Computed values

Sr5SeS4 [C2/m, monoclinic], n-type carriers by HSE06+SOC => Seebeck coefficient at 300 K (doping 1e+18 per cm³) -493 μV/K, Seebeck coefficient at 300 K (doping 1e+19 per cm³) -297 μV/K, Seebeck coefficient at 300 K (doping 1e+20 per cm³) -122 μV/K, Seebeck coefficient at 300 K (doping 1e+21 per cm³) -31 μV/K
Ba3Se2S [Immm], electrons by HSE06+SOC => Seebeck coefficient at 300 K (doping 1e+18 per cm³) -496 μV/K, Seebeck coefficient at 300 K (doping 1e+19 per cm³) -301 μV/K, Seebeck coefficient at 300 K (doping 1e+20 per cm³) -126 μV/K, Seebeck coefficient at 300 K (doping 1e+21 per cm³) -31 μV/K